Computed values

Formula, Space group, Method, Result
La2Pd3ZnSi4, P-4m2, DFT (r2SCAN), plasma frequency 4.62 eV; rms Fermi velocity 6.66 ×10⁵ m/s; resistivity times mean free path 15.8 ×10⁻¹⁶ Ω m²; lowest plasma frequency 2.84 eV; highest plasma frequency 5.29 eV; resistivity times mean free path along best axis 12.2 ×10⁻¹⁶ Ω m²
YNi4P3, P4/mmm, DFT (r2SCAN), plasma frequency 4.84 eV; rms Fermi velocity 4.54 ×10⁵ m/s; resistivity times mean free path 9.95 ×10⁻¹⁶ Ω m²; lowest plasma frequency 4.57 eV; highest plasma frequency 4.97 eV; resistivity times mean free path along best axis 9.42 ×10⁻¹⁶ Ω m²
LaNi4Si, Cmmm, DFT (r2SCAN), plasma frequency 3.88 eV; rms Fermi velocity 3.55 ×10⁵ m/s; resistivity times mean free path 12.5 ×10⁻¹⁶ Ω m²; lowest plasma frequency 3.25 eV; highest plasma frequency 4.53 eV; resistivity times mean free path along best axis 10.0 ×10⁻¹⁶ Ω m²
MoPd4, I4/m, DFT (r2SCAN), plasma frequency 4.13 eV; rms Fermi velocity 3.19 ×10⁵ m/s; resistivity times mean free path 10.8 ×10⁻¹⁶ Ω m²; lowest plasma frequency 4.09 eV; highest plasma frequency 4.21 eV; resistivity times mean free path along best axis 10.6 ×10⁻¹⁶ Ω m²
Y4In2CN, P-3m1, DFT (r2SCAN), plasma frequency 3.67 eV; rms Fermi velocity 5.18 ×10⁵ m/s; resistivity times mean free path 21.4 ×10⁻¹⁶ Ω m²; lowest plasma frequency 0.66 eV; highest plasma frequency 4.47 eV; resistivity times mean free path along best axis 14.5 ×10⁻¹⁶ Ω m²
Sc3Ni3Zn, Cmcm, DFT (r2SCAN), plasma frequency 3.40 eV; rms Fermi velocity 3.55 ×10⁵ m/s; resistivity times mean free path 16.4 ×10⁻¹⁶ Ω m²; lowest plasma frequency 2.20 eV; highest plasma frequency 4.93 eV; resistivity times mean free path along best axis 8.58 ×10⁻¹⁶ Ω m²
ScHfAg6, Pmm2, DFT (r2SCAN), plasma frequency 3.94 eV; rms Fermi velocity 4.86 ×10⁵ m/s; resistivity times mean free path 16.7 ×10⁻¹⁶ Ω m²; lowest plasma frequency 3.49 eV; highest plasma frequency 4.61 eV; resistivity times mean free path along best axis 12.5 ×10⁻¹⁶ Ω m²
Ba2LaRhO6, Fm-3m, DFT (r2SCAN), plasma frequency 1.55 eV; rms Fermi velocity 1.92 ×10⁵ m/s; resistivity times mean free path 42.5 ×10⁻¹⁶ Ω m²; spin polarisation of current -100 %
LuAu4, I4/m, DFT (r2SCAN), plasma frequency 5.14 eV; rms Fermi velocity 8.26 ×10⁵ m/s; resistivity times mean free path 16.6 ×10⁻¹⁶ Ω m²; lowest plasma frequency 5.06 eV; highest plasma frequency 5.18 eV; resistivity times mean free path along best axis 16.0 ×10⁻¹⁶ Ω m²
Sr3Pd2, R-3, DFT (r2SCAN), plasma frequency 2.22 eV; rms Fermi velocity 4.04 ×10⁵ m/s; resistivity times mean free path 41.8 ×10⁻¹⁶ Ω m²; lowest plasma frequency 2.00 eV; highest plasma frequency 2.60 eV; resistivity times mean free path along best axis 32.1 ×10⁻¹⁶ Ω m²
Y5MgZn6, Immm, DFT (r2SCAN), plasma frequency 3.16 eV; rms Fermi velocity 3.84 ×10⁵ m/s; resistivity times mean free path 20.1 ×10⁻¹⁶ Ω m²; lowest plasma frequency 3.01 eV; highest plasma frequency 3.43 eV; resistivity times mean free path along best axis 17.4 ×10⁻¹⁶ Ω m²
LaInGe2, P42mc, DFT (r2SCAN), plasma frequency 2.73 eV; rms Fermi velocity 5.48 ×10⁵ m/s; resistivity times mean free path 40.6 ×10⁻¹⁶ Ω m²; lowest plasma frequency 1.47 eV; highest plasma frequency 3.18 eV; resistivity times mean free path along best axis 30.9 ×10⁻¹⁶ Ω m²
Mg5Rh2Ag, Pbam, DFT (r2SCAN), plasma frequency 4.35 eV; rms Fermi velocity 5.02 ×10⁵ m/s; resistivity times mean free path 14.1 ×10⁻¹⁶ Ω m²; lowest plasma frequency 3.94 eV; highest plasma frequency 4.74 eV; resistivity times mean free path along best axis 13.0 ×10⁻¹⁶ Ω m²
Y5Sb2Te2, Cmce, r2SCAN+rVV10, plasma frequency 1.72 eV; rms Fermi velocity 2.12 ×10⁵ m/s; resistivity times mean free path 39.3 ×10⁻¹⁶ Ω m²; lowest plasma frequency 1.69 eV; highest plasma frequency 1.77 eV; resistivity times mean free path along best axis 37.2 ×10⁻¹⁶ Ω m²
CaMgPtIn, Cmc21, DFT (r2SCAN), plasma frequency 4.08 eV; rms Fermi velocity 5.94 ×10⁵ m/s; resistivity times mean free path 19.5 ×10⁻¹⁶ Ω m²; lowest plasma frequency 2.49 eV; highest plasma frequency 4.74 eV; resistivity times mean free path along best axis 13.7 ×10⁻¹⁶ Ω m²
CaScInGa, P4mm, DFT (r2SCAN), plasma frequency 4.54 eV; rms Fermi velocity 6.16 ×10⁵ m/s; resistivity times mean free path 15.7 ×10⁻¹⁶ Ω m²; lowest plasma frequency 4.43 eV; highest plasma frequency 4.76 eV; resistivity times mean free path along best axis 13.2 ×10⁻¹⁶ Ω m²
CaPb, P4/mmm, DFT (r2SCAN), plasma frequency 6.28 eV; rms Fermi velocity 11.6 ×10⁵ m/s; resistivity times mean free path 15.4 ×10⁻¹⁶ Ω m²; lowest plasma frequency 3.29 eV; highest plasma frequency 7.33 eV; resistivity times mean free path along best axis 11.7 ×10⁻¹⁶ Ω m²
Hf3Mn2In, P4/mmm, DFT (r2SCAN), plasma frequency 2.85 eV; rms Fermi velocity 4.07 ×10⁵ m/s; resistivity times mean free path 27.5 ×10⁻¹⁶ Ω m²; lowest plasma frequency 1.68 eV; highest plasma frequency 3.28 eV; resistivity times mean free path along best axis 20.5 ×10⁻¹⁶ Ω m²
AsTe3, Cmmm, r2SCAN+rVV10, plasma frequency 10.06 eV; rms Fermi velocity 14.9 ×10⁵ m/s; resistivity times mean free path 7.38 ×10⁻¹⁶ Ω m²; lowest plasma frequency 9.57 eV; highest plasma frequency 10.57 eV; resistivity times mean free path along best axis 6.80 ×10⁻¹⁶ Ω m²
Co5Ga3, Cmmm, DFT (r2SCAN), plasma frequency 4.76 eV; rms Fermi velocity 6.30 ×10⁵ m/s; resistivity times mean free path 15.4 ×10⁻¹⁶ Ω m²; lowest plasma frequency 4.44 eV; highest plasma frequency 5.03 eV; resistivity times mean free path along best axis 14.3 ×10⁻¹⁶ Ω m²
Ba5InGa5, P-6m2, DFT (r2SCAN), plasma frequency 2.04 eV; rms Fermi velocity 3.40 ×10⁵ m/s; resistivity times mean free path 45.0 ×10⁻¹⁶ Ω m²; lowest plasma frequency 2.04 eV; highest plasma frequency 2.05 eV; resistivity times mean free path along best axis 41.6 ×10⁻¹⁶ Ω m²
GdCu2In, Fm-3m, DFT (r2SCAN), plasma frequency 4.16 eV; rms Fermi velocity 5.97 ×10⁵ m/s; resistivity times mean free path 18.0 ×10⁻¹⁶ Ω m²
Au3Zn2In2, C2/m, DFT (r2SCAN), plasma frequency 7.32 eV; rms Fermi velocity 11.6 ×10⁵ m/s; resistivity times mean free path 11.1 ×10⁻¹⁶ Ω m²; lowest plasma frequency 6.50 eV; highest plasma frequency 7.83 eV; resistivity times mean free path along best axis 10.2 ×10⁻¹⁶ Ω m²
NbV3Mo2, P4/mmm, DFT (r2SCAN), plasma frequency 6.25 eV; rms Fermi velocity 4.39 ×10⁵ m/s; resistivity times mean free path 6.25 ×10⁻¹⁶ Ω m²; lowest plasma frequency 4.80 eV; highest plasma frequency 6.86 eV; resistivity times mean free path along best axis 5.21 ×10⁻¹⁶ Ω m²